Calculated properties

NaSn2F5 in P42/nbc by r2SCAN -> nearest neighbours (Sn–F) 2.06 Å, nearest neighbours (Na–F) 2.22 Å
cubic Cs2CuScCl6 in No. 225 by r2SCAN+rVV10 -> energy above hull 23 meV/atom, cohesive energy 3.91 eV/atom, density 3.80 g/cm³
orthorhombic TmPt2Si in No. 62 by r2SCAN -> electrons per atom (filled shells, Tm 5d) 2.1, band centre from the Fermi level (filled shells, Tm 5d) -3.40 eV, electrons per atom (filled shells, Pt 5d) 9.0, band centre from the Fermi level (filled shells, Pt 5d) -4.01 eV, electrons per atom (filled shells, Si 3p) 2.9, band centre from the Fermi level (filled shells, Si 3p) -4.56 eV
rhombohedral Ba3Pd7Pt2 in No. 166 by r2SCAN -> interband ε2 (3 eV) 14, interband ε2 (5 eV) 6.5
ErPdSb in F-43m by r2SCAN+SOC (remark: The undoped crystal's own electrons and holes change the coefficient by 10 μV/K or more up to 10¹⁸ per cm³ at 300 K, up to 10¹⁹ at 600 K and up to 10²⁰ at 900 K, and the second set's often at heavier doping and lower temperature too. Those values hang on the gap, and on giving electrons and holes the same relaxation time. In the DFT code and without spin-orbit coupling, HSE06 gives these bands a gap of 0.43 eV) -> undoped conductivity over relaxation time (300 K) 0.067 ×10¹⁸ per Ω m s, undoped conductivity over relaxation time (600 K) 1.3 ×10¹⁸ per Ω m s, undoped conductivity over relaxation time (900 K) 4.3 ×10¹⁸ per Ω m s
tetragonal Y2Ir4ZnSi3 in No. 115 by r2SCAN -> mean Bader charge (Y) 1.84 e, mean Bader charge (Ir) -1.81 e, mean Bader charge (Zn) 0.35 e, mean Bader charge (Si) 1.06 e
tetragonal AgAl3 in No. 129 by PET-OMAD-S (machine-learned potential) -> formation energy -0.03 eV per atom
monoclinic BaCu(SeO3)2 in No. 15 by r2SCAN -> electrons per atom (filled shells, O 2p) 5.0, band centre from the valence band top (filled shells, O 2p) -3.08 eV
tetragonal Fe4Al3 in No. 139 by r2SCAN -> lattice constant a 3.029 Å, lattice constant c 19.41 Å, density 5.675 g/cm³, mean distance to the nearest neighbour 2.504 Å
monoclinic GaP3O9 in No. 9 by r2SCAN -> hole mass (at 10° from the normal to the bc plane) 3.1 m_e, hole mass (along b) 12 m_e, hole mass (at 10° from c) 16 m_e
monoclinic Bi2Se3 in No. 12, Zr substitutional on Bi, Wyckoff 4i, at 0.23 0 0.7 in direct coordinates by HSE06 -> transition level above valence band (+1/0) 0.84 eV, transition level below conduction band (+1/0) 0.00 eV
cubic Rb2MgCdF6 in No. 225, neutral F vacancy, simulation box of 30 atoms by DD-RSH-CAM -> calculated widest gap near the Fermi level 6.201 eV, calculated gap between filled and empty levels 3.395 eV, net spin moment of the cell 1 μB, largest spin moment on one atom 0.173 μB
trigonal Sb4AsTe7 in No. 164 by r2SCAN+D3(BJ) -> density of states within about 0.4 eV of the Fermi level 0.368 states/eV per atom
orthorhombic AlF3 in No. 65 by HSE06 -> calculated least direct gap 10.36 eV, calculated band gap with spin-orbit coupling 10.05 eV [measured: AlF3 (R-3c): band gap = 11.0 eV (approximate value)]
tetragonal FePdAu in No. 107 by r2SCAN -> volume 15.0 Å³ per atom
Mg2SiSe4 in Pnma, interstitial H by DD-RSH-CAM -> transition level above valence band (+1/-1) 2.05 eV, transition level below conduction band (+1/-1) 1.52 eV
monoclinic RhSi in No. 14 by r2SCAN -> bulk modulus 193 GPa
YPtSb(110) with a cubic CdS(110) overlayer by r2SCAN+rVV10 with HSE06 band edges -> valence offset (film less substrate) -2.13 eV, conduction offset (film less substrate) -0.66 eV
monoclinic BaGa2I8 in No. 12 by HSE06 -> calculated band gap 2.91 eV
RhIrGa2 in Fm-3m by r2SCAN -> colour CIELAB (L*) 74, colour CIELAB (a*) 0.00, colour CIELAB (b*) 0.00, colour CIELAB (C*) 0.00
cubic HfFeCoGa in No. 216 by r2SCAN -> energy above hull 143 meV/atom, cohesive energy 4.92 eV/atom, density 10.91 g/cm³, formation energy with spin-orbit coupling -0.274 eV/atom
AsP3, Te substituting for As in a sheet, 1 in 12 by HSE06 (remark: doubtful) -> ionization potential 5.49 eV
orthorhombic Ir2NbVO8 in No. 47 by PBEsol -> net magnetic moment 0.05 μB per atom
tetragonal Ba2Cu3AgAs4 in No. 115 by r2SCAN -> permittivity at 633 nm (ε1) 3.3, permittivity at 633 nm (ε2) 4.4